Te substituting for Cl (2-fold site) in NbCl3I (C2/m) (1 in 18) was studied in rVV10, where its total spin moment per cell equals 1 Bohr magnetons and its largest local spin magnetic moment μ_spin equals 0.355 Bohr magnetons.
W at the Ni position (site 1 of 2) in trilayer nickelate La4Ni3O8 (1 in 6) was studied in HSE06, where its total spin moment per cell equals 8 Bohr magnetons.
A neutral Zn monovacancy in ZnGa2O4 (zinc gallium oxide) (#74) (28-atom cell) was studied in r2SCAN+rVV10, where its total spin moment per cell equals 2 Bohr magnetons and its largest local spin magnetic moment μ_spin equals 0.247 Bohr magnetons.
Within BLYP, Sr substituting for K (6-fold site) in K3ReH6 (Fm-3m) (1 in 12) is found to have a total spin moment per cell of 7 Bohr magnetons and a largest local spin magnetic moment μ_spin of 1.639 Bohr magnetons.
Within LDA, Se at the I position (site 1 of 2) in S4O15I2 (#1) (16.7% Se) is found to have a total spin moment per cell of 1 Bohr magnetons.
A neutral In monovacancy (site 5 of 6) in In3PAs2 (#8) (36-atom cell) was studied in GGA-PBEsol (remark: doubtful: the moment doesn't fit the electron count, so bands are partly filled on this k-mesh), where its total spin moment per cell equals 0.894 Bohr magnetons and its largest local spin magnetic moment μ_spin equals 0.067 Bohr magnetons.
Within r2SCAN+D3(BJ), Be at the B position in Li2AlBS4 (#82) (1 in 8) (remark: doubtful: the moment doesn't fit the electron count, so bands are partly filled on this k-mesh) is found to have a total spin moment per cell of 0.750 Bohr magnetons and a largest local spin magnetic moment μ_spin of 0.053 Bohr magnetons.
Within GGA-PBEsol, Sn at the Fe position in epsilon-FeSi (1 in 16) is found to have a total spin moment per cell of 2 Bohr magnetons and a largest local spin magnetic moment μ_spin of 0.358 Bohr magnetons.
Se substituting for Si in Mg2Si (Fm-3m) (1 in 16) was studied in HSE06 (remark: doubtful), where its total spin moment per cell equals 0.500 Bohr magnetons and its largest local spin magnetic moment μ_spin equals 0.004 Bohr magnetons.
Within MGGAC, H at the Si position in 2H-SiC (#186) (1 in 24) is found to have a total spin moment per cell of 3.001 Bohr magnetons and a largest local spin magnetic moment μ_spin of 0.395 Bohr magnetons.
F at the O position (site 3 of 12) in Sr3LaTa2Fe2O12 (#1) (8.33% F) was studied in HSE12s, where its total spin moment per cell equals 8 Bohr magnetons and its largest local spin magnetic moment μ_spin equals 3.625 Bohr magnetons.
Ag substituting for Pb (3-fold site) in Pb3O4 (P42/mbc) (1 in 12) was studied in r2SCAN+rVV10, where its total spin moment per cell equals 1 Bohr magnetons and its largest local spin magnetic moment μ_spin equals 0.418 Bohr magnetons.
Within r²SCAN, a neutral Ac monovacancy in AcOCl (#129) (24-atom cell) is found to have a total spin moment per cell of 3 Bohr magnetons and a largest local spin magnetic moment μ_spin of 0.546 Bohr magnetons.
A neutral P-on-Al antisite (next to 1 As and 3 P) in Ga3Al3P5As (P2) (24-atom cell) was studied in r²SCAN (remark: doubtful), where its total spin moment per cell equals 0.248 Bohr magnetons and its largest local spin magnetic moment μ_spin equals 0.042 Bohr magnetons.
Within r²SCAN, Te at the Ag position in wurtzite-stannite Ag2HgSnSe4 (1 in 8) is found to have a total spin moment per cell of 1 Bohr magnetons and a largest local spin magnetic moment μ_spin of 0.354 Bohr magnetons.
Within r2SCAN+rVV10, substitutional Li (site 2 of 2) in S (#145) (1 in 27) is found to have a total spin moment per cell of 1 Bohr magnetons and a largest local spin magnetic moment μ_spin of 0.193 Bohr magnetons.
Nb at the Hf position in Y2HfO5 (yttrium hafnium oxide) (#15) (1 in 4) was studied in r²SCAN, where its total spin moment per cell equals 1 Bohr magnetons and its largest local spin magnetic moment μ_spin equals 0.523 Bohr magnetons.
Within GGA-PBEsol, a neutral I vacancy (site 1 of 4) in TlAlI4 (P21/c) (24-atom cell) is found to have a total spin moment per cell of 1 Bohr magnetons and a largest local spin magnetic moment μ_spin of 0.286 Bohr magnetons.
Within r²SCAN, a neutral Cs monovacancy in Cs2NaCrF6 (cesium sodium chromium fluoride) (#225) (40-atom cell) is found to have a total spin moment per cell of 11 Bohr magnetons and a largest local spin magnetic moment μ_spin of 2.358 Bohr magnetons.
Within r2SCAN+D3(BJ), a neutral S-on-W antisite (next to 6 Se) in W3MoS2Se6 (Cm) (24-atom cell) (remark: doubtful) is found to have a total spin moment per cell of 0.167 Bohr magnetons and a largest local spin magnetic moment μ_spin of 0.074 Bohr magnetons.
Within r²SCAN, N at the O position (2-fold site) in Ca3Ga2O6 (calcium gallium oxide) (#139) (4.17% N) is found to have a total spin moment per cell of 1 Bohr magnetons and a largest local spin magnetic moment μ_spin of 0.647 Bohr magnetons.
In at the Sr position in Sr2CrTaO6 (strontium chromium tantalum oxide) (#87) (1 in 8) was studied in GGA-PBEsol (remark: not the ground state), where its total spin moment per cell equals 11 Bohr magnetons and its largest local spin magnetic moment μ_spin equals 2.290 Bohr magnetons.
C substituting for N (site 3 of 5) in YSc7N8 (P4/mmm) (6.25% C) was studied in GGA-PBEsol (remark: doubtful), where its total spin moment per cell equals 0.353 Bohr magnetons and its largest local spin magnetic moment μ_spin equals 0.114 Bohr magnetons.
As at the S position (next to 4 Zn) in MgZn2S3 (magnesium zinc sulfide) (#157) (1 in 18) was studied in GGA-PBEsol (remark: doubtful: the moment doesn't fit the electron count, so bands are partly filled on this k-mesh), where its total spin moment per cell equals 0.762 Bohr magnetons and its largest local spin magnetic moment μ_spin equals 0.171 Bohr magnetons.
A neutral Zn monovacancy (site 2 of 7) in ordered Mg0.125Zn0.875S0.875Se0.125 (#156) (48-atom cell) was studied in LDA (remark: doubtful: the moment doesn't fit the electron count, so bands are partly filled on this k-mesh), where its total spin moment per cell equals 0.625 Bohr magnetons and its largest local spin magnetic moment μ_spin equals 0.082 Bohr magnetons.
Within MS0, a neutral Y-on-In antisite defect (site 2 of 2) in KYIn2Br6 (potassium yttrium indium bromide) (#146) (30-atom cell) is found to have a total spin moment per cell of 2 Bohr magnetons and a largest local spin magnetic moment μ_spin of 0.589 Bohr magnetons.
Within LDA, vanadium at the Mo position in alpha-MoO3 (25% V) (remark: doubtful: the moment doesn't fit the electron count, so bands are partly filled on this k-mesh) is found to have a total spin moment per cell of 0.837 Bohr magnetons and a largest local spin magnetic moment μ_spin of 0.366 Bohr magnetons.
A neutral In self-interstitial in CsK2InCl6 (cesium potassium indium chloride) (#146) (40-atom cell) was studied in LDA (remark: doubtful: the run may have ended in a false, metastable or unconverged electronic or spin state), where its total spin moment per cell equals 0.000 Bohr magnetons and its largest local spin magnetic moment μ_spin equals 0.000 Bohr magnetons.
Br at the Se position in MoSSe (#58) (1 in 8) was studied in TASK, where its total spin moment per cell equals 1.014 Bohr magnetons and its largest local spin magnetic moment μ_spin equals 0.400 Bohr magnetons.
Within AM05, a neutral Al-on-P antisite defect (site 2 of 2) in ordered AlP0.6Sb0.4 (#44) (50-atom cell) (remark: doubtful: the moment doesn't fit the electron count, so bands are partly filled on this k-mesh) is found to have a total spin moment per cell of 0.515 Bohr magnetons and a largest local spin magnetic moment μ_spin of 0.048 Bohr magnetons.
Within r2SCAN+rVV10, neutral interstitial H in K2RuF2Cl4 (#12) (36-atom cell) is found to have a total spin moment per cell of 9 Bohr magnetons and a largest local spin magnetic moment μ_spin of 1.340 Bohr magnetons.
Within mBJ, a neutral Li self-interstitial in Na2Li2ZrO4 (sodium lithium zirconium oxide) (#12) (27-atom cell) is found to have a total spin moment per cell of 1 Bohr magnetons and a largest local spin magnetic moment μ_spin of 0.057 Bohr magnetons.